Within r²SCAN with HSE06 band edges, As on S's site in Ag3PS4 in Pmn21 (site 4b at 0.22 0.66 0.57, in the growth that favours it most) (remark: further charges may be stable) is found to have a formation energy with Fermi level in mid gap of 0.95 eV. Within r²SCAN with HSE06 band edges, a Ga-for-Si substitution in FeSi₂ in Cmce (Wyckoff site 16g, x = 0.13, y = 0.23, z = 0.45, growth conditions minimizing the defect's E_form) is found to have a formation energy with Fermi level in mid gap of 0.33 eV. Interstitial H in Ag2HgGeS4 in I-42m (in the growth that favours it most) was studied in r²SCAN with HSE06 band edges, where its formation energy with Fermi level in mid gap equals 0.82 eV. Within r²SCAN with HSE06 band edges, interstitial H in double perovskite Sr₂InNbO₆ in P2₁/c (in the growth environment that most promotes this defect) (remark: further charges may be stable) is found to have a formation energy with Fermi level in mid gap of 0.79 eV.